First-principles data

Task: estimate the r2SCAN+rVV10 result for amorphous silicon aluminum zirconium oxynitride (Al/(Si+Al+Zr) = 0.21, Zr/(Si+Al+Zr) = 0.14, N/(N+O) = 0.51) (remark: a learned potential made the glass).
Answer: electronic dielectric constant 3.71 and static dielectric constant 9.09

Q: What does r2SCAN+rVV10 give for amorphous Al63Y37 oxide (remark: a learned potential made the glass)?
A: The electronic dielectric constant is 3.24 and the static dielectric constant is 12.8.

Task: estimate the r2SCAN+rVV10 result for amorphous silicon aluminum oxynitride (Al/(Si+Al) = 0.22, N/(N+O) = 0.64) (remark: a learned potential made the glass).
Answer: electronic dielectric constant 3.49 and static dielectric constant 7.69

Q: What does r2SCAN+rVV10 give for amorphous Se0.88Si0.12 (remark: a learned potential made the glass)?
A: The electronic dielectric constant is 6.27 and the static dielectric constant is 7.73.